Calculated properties

Calculations on trigonal EuMg₂Bi₂ (P-3m1) (at 300 kelvin) with r2SCAN+rVV10 yield a cubic anharmonicity of the forces at classical thermal amplitudes as a percentage of the harmonic term of 21, a percentage contribution of four-phonon processes to the scattering of heat-carrying phonons of 23 and a percentage contribution of tunneling to thermal conductivity of 1.
With optB88-vdW, we obtain for orthorhombic EuGa₂Se₄ (Fddd) a magnetic moment per atom of 0.00 μB/atom.